Calculated properties

1. Mg2Ge2PBiAs2 in C2: HSE (remark: doubtful: it includes the strain energy of another functional's geometry) energy of mixing from Mg2Ge2PAs3 and Mg2Ge2PBi3 in the C2 structure 13.71 meV/atom